First-principles data

Task: estimate the HSE06+SOC result for In2SiTe6 [C2/c].
Answer: intrinsic σ/τ along the most conductive axis at 600 K 0.00019 ×10¹⁸ per Ω m s, intrinsic σ/τ along the most conductive axis at 900 K 0.015 ×10¹⁸ per Ω m s, σ_2/τ (undoped, 600 K) 5.5e-05 ×10¹⁸ per Ω m s, σ_2/τ (undoped, 900 K) 0.0043 ×10¹⁸ per Ω m s, smallest eigenvalue of the σ/τ tensor at zero doping and 600 K 5e-05 ×10¹⁸ per Ω m s and smallest eigenvalue of the σ/τ tensor at zero doping and 900 K 0.0039 ×10¹⁸ per Ω m s

Task: estimate the r2SCAN+rVV10 result for the barium magnesium antimonide BaMg2Sb2 [I4/mmm] (remark: without LO-TO splitting).
Answer: highest-frequency Γ mode without LO–TO splitting 271 cm-1